Simulation summary

1. cubic CdF2: r2SCAN shear modulus G 35 GPa, elastic modulus 94 GPa; vs lab value: shear modulus 33 GPa